We ran r²SCAN+rVV10 on NiTa3Te4 (C2/m) and found that its net magnetic moment is 0.00 μB per atom.